cubic BiXeBr3 [I4_132]; r²SCAN+rVV10; unit cell volume: 1571 Å³; number of atoms in the cell: 40